Simulation summary

rhombohedral HgCd4Se5 (R3m, rhombohedral) was studied in r2SCAN+rVV10 and r2SCAN, where its centre of the most intense infrared absorption band equals 168 cm-1, its intensity of the strongest IR band equals 675 km/mol, its ΣI_IR equals 1729 km/mol and its highest longitudinal-optic (LO) polar mode frequency equals 202 cm-1.
The (01-12) surface of K2LiAlH6 (R-3m) (ending in K over H, from the bulk band edges) was studied in r2SCAN meta-GGA, where its surface electron affinity χ equals 0.26 eV.
monoclinic NbAs2(10-1) on top of cubic LaP(100) was studied in r2SCAN+rVV10, where its minimum distance across the interface d_min equals 2.33 Å and its interfacial dipole energy equals 1.67 eV.
P-type carriers in wurtsalt ZnZrN2 was studied in r2SCAN + spin-orbit coupling, where its absolute Seebeck coefficient S(T = 300 K) at doping level N = 1e+18 cm⁻³ equals 518 μV K⁻¹, its absolute Seebeck coefficient S(T = 300 K) at doping level N = 1e+19 cm⁻³ equals 323 μV K⁻¹, its absolute Seebeck coefficient S(T = 300 K) at doping level N = 1e+20 cm⁻³ equals 145 μV K⁻¹ and its absolute Seebeck coefficient S(T = 300 K) at doping level N = 1e+21 cm⁻³ equals 48 μV K⁻¹.
Within GGA-PBEsol, monoclinic Rb4HClBr2 (P2/m, monoclinic) (-2% axial strain in the [001] direction) is found to have a lowest zone-center optical phonon frequency (negative if imaginary) of 33.98 cm-1.
Within r2SCAN meta-GGA, 4H-SiC(0001)/TiC(111) heterointerface with Pt atoms occupying Ti sites (3.05×10¹⁴ cm⁻²) (remark: the cell has a built-in field; a lone dopant may differ; an idealized interface; this method failed its lab check on Si and Ge) is found to have a ΦBn of 0.69 eV and a Schottky barrier height to p-type material, φBp of 1.91 eV.
a tetragonal Fr4SnTe4(001) slab (I-42m, tetragonal) was studied in r2SCAN+rVV10, where its surface ionization potential (IP) equals 3.91 eV.
Within r2SCAN meta-GGA, Mg7Al22O40 (Cm) (remark: without LO-TO splitting) is found to have a highest optical phonon frequency at Γ of 913 cm-1.
P-type carriers in monoclinic BaPt(PO4)2 (C2/m, monoclinic) was studied in r2SCAN + spin-orbit coupling, where its peak thermoelectric power factor per relaxation time at 300 K equals 7.9 ×10¹⁰ W/(m K² s), its peak thermoelectric power factor per relaxation time at 600 K equals 14 ×10¹⁰ W/(m K² s) and its peak thermoelectric power factor per relaxation time at 900 K equals 16 ×10¹⁰ W/(m K² s).
Electron transport in tetragonal K2UGeO6 (P42/m, tetragonal) was studied in r2SCAN + spin-orbit coupling (remark: The electrons are so heavy that they may hop rather than move in bands, which the calculation assumes), where its absolute Seebeck coefficient S(T = 300 K) at doping level N = 1e+18 cm⁻³ equals -793 μV K⁻¹, its absolute Seebeck coefficient S(T = 300 K) at doping level N = 1e+19 cm⁻³ equals -595 μV K⁻¹, its absolute Seebeck coefficient S(T = 300 K) at doping level N = 1e+20 cm⁻³ equals -396 μV K⁻¹ and its absolute Seebeck coefficient S(T = 300 K) at doping level N = 1e+21 cm⁻³ equals -191 μV K⁻¹.
Pt incorporated on the Pd sublattice in cubic Ti6PdIn (Pm-3, cubic) (site fraction 1/4) was studied in MACE-MPA-0 (machine-learned potential), where its ΔE_sub equals -1.28 eV.
triclinic MgV5O10 (P1, triclinic) was studied in r2SCAN+U, where its energy separation between the spin-up and spin-down valence band maxima equals 2.22 eV and its energy separation between the spin-up and spin-down conduction band minima equals 0.73 eV.
cubic WMn2Si (Fm-3m, cubic) was studied in WC, where its average vF equals 2.225 10⁵ m/s.
A dilute solid solution of cobalt in D022 titanium trialuminide was studied in r2SCAN meta-GGA (remark: it replaces Ti), where its solution energy at the solubility limit equals 1.24 eV, its solute misfit volume equals -7.2 Å³ per solute atom and its magnetic moment of the solute atom equals 1.3 μB.
Within r2SCAN meta-GGA, tetragonal Ba2PdGa4Ge3 (P-4m2, tetragonal) is found to have a real part ε1 of the complex permittivity for 633 nm light of 0.74 and an imaginary relative permittivity (2nk) at 633 nm of 22.
Within r2SCAN+rVV10, the (010) surface of BaAl4Se7 (Pc) (ending in Se (out of 3 Se) over Se) is found to have a specific surface energy of 0.63 J m⁻².
tetragonal MgHfCo2 (P4/mmm, tetragonal) was studied in r2SCAN meta-GGA, where its interband imaginary permittivity ε″ at 3 eV equals 12 and its interband imaginary permittivity ε″ at 5 eV equals 9.8.
triclinic FrHS2O7 (P-1, triclinic) was studied in r2SCAN meta-GGA, where its shortest H–O bond length equals 1.02 Å, its shortest S–O bond length equals 1.42 Å and its shortest Fr–O bond length equals 3.18 Å.
Cs vacancy in Cs2LiScCl6 (R-3m) (site 6c at 0 0 0.29, in the growth that favours it most) was studied in r2SCAN+rVV10 with HSE06 band edges (remark: further charges may be stable), where its defect formation energy E^f for a mid-gap Fermi level equals 0.44 eV.
monoclinic TiGeN2O (Cc, monoclinic) was studied in HSE06 hybrid DFT, where its V/N equals 15.3 A^3/atom.
Electron transport in orthorhombic Cd2ZnO3 (Imm2, orthorhombic) was studied in HSE06 + spin-orbit coupling, where its absolute Seebeck coefficient S(T = 900 K) at doping level N = 1e+18 cm⁻³ equals -424 μV K⁻¹, its absolute Seebeck coefficient S(T = 900 K) at doping level N = 1e+19 cm⁻³ equals -233 μV K⁻¹ and its absolute Seebeck coefficient S(T = 900 K) at doping level N = 1e+20 cm⁻³ equals -87 μV K⁻¹.
Within r2SCAN meta-GGA, a MAX-phase Ti2GaN(10-10) slab (top layer 2 N, then Ti2Ga) is found to have a work function Φ of 4.76 eV.
Within r2SCAN meta-GGA, monoclinic Ag4AuSb (Pm, monoclinic) is found to have a worst-axis ρ0λ of 17.4 ×10⁻¹⁶ Ω m².
tetragonal Y2Sc2Sn2C (I4/mmm, tetragonal) was studied in r2SCAN meta-GGA, where its interband imaginary permittivity ε″ at 3 eV equals 9.6 and its interband imaginary permittivity ε″ at 5 eV equals 7.8.
A 2D form of monoclinic ordered WS1.5Te0.5 (C2/m, monoclinic) (layer number N = 1) was studied in PET-OMAD-S+D3(BJ) (machine-learned potential), where its ΔEf equals -0.59 eV atom⁻¹.
Na4NdSm3Se8 (R-3m) was studied in r2SCAN+rVV10, where its energy separation ΔE to the next valence band equals 0.00 eV.
Within MACE-MPA-0 (machine-learned potential), Ru2Co4Ag (R3m) (remark: without LO-TO splitting) is found to have a highest optical phonon frequency at Γ of 218 cm-1.
cubic CoW (Pm-3m, cubic) (lattice parameters set to CoFe values) was studied in GGA-PBEsol, where its avg. NN distance rNN equals 2.425 Å and its average of the 8 shortest interatomic distances from the W site equals 2.425 Å.
Within r2SCAN+rVV10, hexagonal Ta3Te4 (P63/m, hexagonal) is found to have an incompressibility of 70 GPa.
A neutral vacant F site in rock-salt sodium fluoride (net charge 0, unpaired electrons: 1) was studied in RPA+ on HSE06's orbitals (remark: not checked against measurements), where its formation energy E_f for μ = ½E(isolated F2) equals 7.09 eV.
orthorhombic CaLaPt2 (Amm2, orthorhombic) was studied in PBEsol + spin-orbit coupling, where its superconducting critical temperature Tc at μ* = 0.10 equals 0.00 K and its superconducting critical temperature Tc at μ* = 0.16 equals 0.00 K.
Within r2SCAN meta-GGA, scheelite-type yttrium arsenate is found to have a 1D u_rms(Y) at 298 K of 0.063 Å, a 1D u_rms(As) at 298 K of 0.057 Å and a 1D u_rms(O) at 298 K of 0.077 Å.